tetragonal MgCdGe2P4 in I-4, No. 82 by r2SCAN+rVV10 -> ΔHf -0.3 eV/atom
monoclinic Ga2TeSeS in Cc, No. 9, at 300 kelvin by r2SCAN+rVV10 -> κph 4.4 W/m·K, isotopically pure lattice thermal conductivity 4.5 W/m·K, lattice thermal conductivity κL for 100 nm grains 2.5 W/m·K, phonon thermal diffusivity Dph 3.0 mm²/s, isochoric heat capacity Cv 1.47 MJ/(m³ K), anharmonic linewidth/frequency (heat-capacity-weighted, %) 0.97